Simulation summary

At the r2SCAN with spin-orbit coupling in second variation level, Rh7Fe3 [No. 65] shows a μ_orb of the most magnetic atom (r2SCAN) of 0.049 μB.